Simulation summary

With PBEsol, we obtain for Ba2RuHgO6 in Fm-3m a net spin moment of 0.2 μB per atom.
With r2SCAN+rVV10, we obtain for Ba2Cd2P3 in C2/m a me* of 0.44 mₑ.
With r2SCAN+rVV10, we obtain for ordered Cs0.25Rb0.75I in Pm-3m an E above hull of 18 meV/atom, an atomization energy per atom of 2.85 eV per atom, a ρ of 3.66 g/cm^3 and a ΔEf with SOC of -1.701 eV per atom.
Calculations on BaCoCl4 in I41/amd with r2SCAN+U+rVV10 yield a ⟨μ_spin(Co)⟩ including induced moments of 3 μ_B.
Calculations on CuCl in Pa-3 with r2SCAN yield an average Bader volume per Cu atom of 13.1 Å3 and an average Bader volume per Cl atom of 21.5 Å3.
With rVV10, we obtain for HfSn3SSe7 in P3m1 a lowest Γ-point phonon frequency excluding acoustic modes (imaginary reported as negative) of 14.82 1/cm.
Calculations on Fe3Ir5 in Cmmm with r2SCAN (remark: metallic, and in good metals electrons carry most of the heat) yield a K/G of 1.96, a speed of sound (longitudinal) of 5.18 km s⁻¹, a transverse speed of sound of 2.85 km s⁻¹, a mean sound speed of 3.18 km s⁻¹, a TD of 397 K and a κph,min of 1.1 W/mK.
Calculations on ThZrGe2O8 in I-4m2 with r2SCAN yield an E above hull of 58 meV/atom, an atomization energy per atom of 6.36 eV per atom, a ρ of 6.31 g/cm^3 and a ΔEf with SOC of -2.851 eV per atom.
With PBEsol, we obtain for AgAsF4 in P4/mmm a heat of formation of -1.5 eV per atom.
Calculations on CaYAuSe3 in P21/m with r2SCAN yield an average Bader charge of Ca of 1.52 e, an average Bader charge of Y of 1.95 e, an average Bader charge of Au of -0.20 e and an average Bader charge of Se of -1.09 e.
With r2SCAN+rVV10 with HSE06 band edges, we obtain for Fm-3m Ag(111) on I-42d CuAlS2(110) (remark: this method failed a lab check: a barrier's change between two metals on one substrate) an electron Schottky barrier of 1.74 eV and a hole Schottky barrier of 1.40 eV.
With r2SCAN, we obtain for tetragonal TiBe12 a heat of formation of -0.2 eV per atom.